{"formula": "YWO4", "sg": "C2", "xc": "r²SCAN+U", "E_above_hull [meV atom⁻¹]": 46, "density ρ [g/cm³]": 7.63}
{"formula": "K2AuPuO6", "sg": "I4/mmm", "xc": "r²SCAN+U", "E_above_hull [meV atom⁻¹]": 61, "density ρ [g/cm³]": 6.60}